ordered ZnTe0.5Se0.5 in P-4m2, #115 by r²SCAN+rVV10 → average on-site force constant of Zn 94 N/m, average on-site force constant of Te 140 N/m, average on-site force constant of Se 127 N/m
SrBa2SeO6 in Fm-3m, #225, electrons as charge carriers by r²SCAN with spin–orbit coupling → maximum PF/τ at 300 K with a Seebeck coefficient of at least 100 μV/K in magnitude 3.0 ×10¹⁰ W/(m K² s), maximum PF/τ at 600 K with a Seebeck coefficient of at least 100 μV/K in magnitude 26 ×10¹⁰ W/(m K² s)
α-AgGaO2 in R-3m, Mo substituting for Ga, 1 in 7 by DFT-PBEsol → substitution energy 1.75 eV
amorphous Zr27.7Hf3Ti2.7O66.7 by r²SCAN with HSE06's shift (remark: a learned potential made the glass) → calculated Tauc-plot optical bandgap 4.554 eV, refractive index (633 nm) 2.187
In4SbS8 in Cm, #8 by r²SCAN+rVV10 → spontaneous magnetization 0.035 T
GaNiSi in P4/nmm, #129 by DFT (r2SCAN) → electron occupation of the 3p subshell per silicon atom 2.8, occupied Si 3p band center relative to the Fermi level -4.53 eV
BeGeSb2 in I-42d, #122 by r²SCAN+rVV10 → calculated density 5.37 g/cm^3, decomposition energy (negative if stable) 16 meV/atom, atomisation energy per atom 3.36 eV per atom
wurtzite GaN in P63mc, C on Ga's site next to P on N's site by hybrid DFT (HSE06) (remark: C_Ga–P_N(+5) may not be converged; C_Ga–P_N can rearrange into a lower defect) → complex binding energy for (C_Ga-P_N)^{•••••} formed from C_Ga^{••} + P_N^{•} + 2 h⁺ (energy released on pairing) 2.81 eV
α-Si3N4 by DFT (r2SCAN) → basal-plane hole effective mass 33 m_e, hole effective mass along c 0.51 m_e
amorphous SiO2/largely crystalline HfO2 with an oxide layer of Gd by r²SCAN with HSE06's opening (remark: a learned potential made the glass; 4f levels left out) → calculated slab Eg 4.931 eV
ScCd3Rb2F12 in R-3m, #166 by DFT (r2SCAN) → E_form -2.82 eV per atom
BeAg2GeO4 in I-4, #82, temp. 300 K by DFT (r2SCAN) → frequency at 50% cumulative lattice thermal conductivity 53 cm^-1, frequency at 90% cumulative lattice thermal conductivity 314 cm^-1
ULa3K3Te8 in R-3m, #166 by r²SCAN+rVV10 → size of the spin moment per uranium atom with spin-orbit interaction included 2.02 μB, net spin magnetic moment including spin–orbit interaction 1.91 μB per formula unit
FePtCr2RhTe4 in P3m1 by DFT (r2SCAN) (remark: the magnetic order is undecided) → net magnetic moment μ 0.42 μB/atom
AlSiCN in P3m1, at 2 GPa by DFT (r2SCAN) (remark: without LO-TO splitting) → ω_max(Γ) 811 cm^-1
Au2Ni3Sr in P6/mmm, #191 by DFT (r2SCAN) → cell volume per atom 17.1 Å³ per atom